Calculated properties

According to r²SCAN+rVV10, amorphous Si₀.₈₄B₀.₁₆O₀.₆₁N₀.₈₇ (remark: a learned potential made the glass) has an isochoric specific heat capacity from harmonic phonons at 500 K of 0.993 J/g·K and an isochoric specific heat capacity from harmonic phonons at 600 K of 1.07 J/g·K.